Computed values

| Compound | Symmetry | Functional | Result |
|---|---|---|---|
| Cs2O | P63/mmc | MACE-MPA-0 (machine-learned potential) | conventional cell volume 192.2 Å³; number of formula units Z 2 |
| La₆Sn₂ON | No. 225 | BLYP | conventional cell volume 1124 Å³; number of formula units Z 4 |
| Au₃InBi₂ | No. 63 | DFT (r2SCAN) | conventional cell volume 592.4 Å³; number of formula units Z 4 |
| β-cobalt | - | DFT-PBEsol | conventional cell volume 41.46 Å³; number of atoms in the cell 4 |